DFT results

Crystal, Symmetry, Method, Remark, Result
monoclinic Sn₂In₃AuAg₂, "Pm, no. 6", SevenNet-l3i5 (machine-learned potential), -, unit cell volume 197.2 Å³; number of atoms in the cell 8
SrNi2P2, I4/mmm, DFT (PBEsol), -, unit cell volume (10 atoms) 159.6 Å³
cubic TiHf₃N₄, "Pm3̄m, no. 221", PET-OMat-S (machine-learned potential), -, unit cell volume 89.84 Å³; number of formula units Z 1
AlInO2, I4mm, r2SCAN meta-GGA, -, unit cell volume 120.0 Å³; number of formula units Z 2
rutile vanadium dioxide, -, PET-OMat-S (machine-learned potential), doubtful: it relaxed to a cell whose proportions differ from the given one's by over 8%, unit cell volume 61.82 Å³; number of formula units Z 2
monoclinic silicon carbide, "Pm, no. 6", GFN1-xTB (tight binding), -, unit cell volume (8 atoms) 91.79 Å³; volume per atom 11.47 Å³
monoclinic ScLu₃C₂F₄, "Cm, no. 8", DFT (PBEsol), -, unit cell volume 263.9 Å³; number of atoms in the cell 20
Gd(BF4)3, P63/m, r2SCAN meta-GGA, -, unit cell volume 392.3 Å³; number of atoms in the cell 32